Within r2SCAN, V₄RuIr₅ intermetallic (No. 123) is found to have an energy above the hull (EAH) of 92 meV per atom, a cohesive energy (E_coh) of 6.51 eV per atom, a Fermi-level density of states of 0.99 per eV per atom, a bare electronic specific heat coefficient γ of 23.2 mJ/(mol K²), a calculated density of 15.36 g/cc and an E_form (SOC) of -0.451 eV per atom.